| Formula | Symmetry | Functional | B_0 [GPa] |
|---|---|---|---|
| Ba7PdAu4 | Cm | DFT-r2SCAN | 23 |
| In4AgPt2 | R-3m, rhombohedral | DFT-r2SCAN | 83 |
| LaAgIn2 | I4/mmm | DFT-r2SCAN | 59 |
| Bi3Tl | R-3m, rhombohedral | r2SCAN+rVV10 | 47 |
| InAl2NAs2 | Cm | PET-OMat-S (machine-learned potential) | 79 |
| BiAs2S4 | P1, triclinic | r2SCAN+rVV10 | 24 |
| Cr2V2C3 | Cmcm, orthorhombic | DFT-r2SCAN | 249 |
| K2LaAcO4 | P2/m | DFT-r2SCAN | 66 |